DFT results

Within r²SCAN, InZr5 [P-62m, no. 189] is found to have a conventional cell volume of 138.1 Å³, a number of atoms in the cell of 6 and a volume per atom of 23.02 Å³.
Within r²SCAN, Sc2Zr3In10Pb5 [F222] is found to have a conventional cell volume (Z = 4) of 1909 Å³.
Within r²SCAN, Sc2Ir2O7 [Fd-3m] is found to have a cell volume of 956.6 Å³ and a number of formula units Z of 8.
Within HSE06+D3(BJ), YFAt2 [Cm, no. 8] is found to have a unit cell volume of 225.0 Å³ and a number of formula units Z of 2.
Within r²SCAN, ZrCo2Ge2 [I4/mmm] is found to have a cell volume V (Z = 2) of 145.7 Å³.
samarium oxyiodide (SmOI) [P4/nmm, no. 129] was studied in PBE, where its volume of the unit cell (6 atoms) equals 169.0 Å³ and its volume per atom equals 28.16 Å³.
Within revTPSS, Pb3Y5 [P6_3/mcm, no. 193] is found to have a cell volume (Z = 2) of 461.9 Å³.
Hf3ScPd2Au6 [I4mm] was studied in r²SCAN, where its cell volume V equals 430.1 Å³ and its number of atoms in the cell equals 24.
Within r²SCAN, GaSrGeH [P3m1, no. 156] is found to have a unit cell volume (Z = 1) of 76.71 Å³.
Within PBEsol, Ru2LaZnGe2 [P4mm, no. 99] is found to have a unit-cell volume of 113.1 Å³ and a number of formula units Z of 1.
Within PET-OMat-S+D3(BJ) (machine-learned potential), SbI3 [P-31m] is found to have a unit cell volume (Z = 2) of 325.6 Å³.
Within PBEsol, GeSi3C3 [R3m] is found to have a unit cell volume (hexagonal axes) of 504.6 Å³ and a number of formula units Z of 6.